DFT results

LaNbRu in P4/nmm by DFT-r2SCAN -> Re(ε) at 633 nm 5.4, Im(ε) at 633 nm 24
ScRhCuZn in I-4m2 by DFT-r2SCAN -> Re(ε) at 633 nm 0.92, Im(ε) at 633 nm 17
Rh₂Cd₅ in Pbam by DFT-r2SCAN -> Re(ε) at 633 nm -0.57, Im(ε) at 633 nm 13
MgNiBi in P4/nmm by DFT-r2SCAN -> Re(ε) at 633 nm 9.2, Im(ε) at 633 nm 10